{"compound": "rhombohedral Rh2BaSb", "space_group": "R-3m, no. 166", "method": "r2SCAN+rVV10", "energy above hull (E_hull) [meV per atom]": 81, "cohesive energy (E_coh) [eV atom⁻¹]": 4.77, "electronic density of states at the Fermi level N(EF) [per eV per atom]": 0.42, "γ_band [mJ/(mol K²)]": 3.92, "density [g/cm³]": 7.95, "formation enthalpy with spin-orbit coupling [eV atom⁻¹]": -0.600}
{"compound": "NbAgCo4", "space_group": "F-43m", "method": "PBEsol+DMFT", "electronic heat capacity coefficient [mJ/(mol K²)]": 44.556}
{"compound": "tetragonal Au2KO4", "space_group": "I41/a, no. 88", "method": "r²SCAN", "CV,m at 50 K [J/(mol K)]": 36.4, "CV,m at 100 K [J/(mol K)]": 72.8, "CV,m at 200 K [J/(mol K)]": 115.5, "CV,m at 298 K [J/(mol K)]": 139.3, "CV,m at 600 K [J/(mol K)]": 163.8, "CV,m at 1000 K [J/(mol K)]": 170.1}
{"compound": "orthorhombic Zr2HfN4", "space_group": "Pnma, no. 62", "method": "PET-MAD, harmonic, at constant volume, on a structure that the potential relaxed and DFT didn't", "harmonic heat capacity at 298 K by a learned potential [J/(mol K)]": 130.9}
{"compound": "orthorhombic PtNiW2", "space_group": "Pmmm, no. 47", "method": "PBEsol+DMFT", "electronic heat capacity coefficient [mJ/(mol K²)]": 7.384}
{"compound": "monoclinic CuUO4 (copper uranate)", "space_group": "P21/c, no. 14", "method": "r²SCAN", "CV,m at 50 K [J/(mol K)]": 22.8, "CV,m at 100 K [J/(mol K)]": 57.0, "CV,m at 200 K [J/(mol K)]": 99.6, "CV,m at 298 K [J/(mol K)]": 120.0, "CV,m at 600 K [J/(mol K)]": 140.4, "CV,m at 1000 K [J/(mol K)]": 146.4}
{"compound": "monoclinic Cu3Ca2SrO6", "space_group": "C2/m, no. 12", "method": "PBEsol+DMFT", "electronic heat capacity coefficient [mJ/(mol K²)]": 11.52}
{"compound": "trigonal Al2CaSrSi2", "space_group": "P-3m1, no. 164", "method": "r²SCAN", "energy above hull (E_hull) [meV per atom]": 14, "cohesive energy (E_coh) [eV atom⁻¹]": 3.84, "electronic density of states at the Fermi level N(EF) [per eV per atom]": 0.37, "γ_band [mJ/(mol K²)]": 5.22, "density [g/cm³]": 2.78}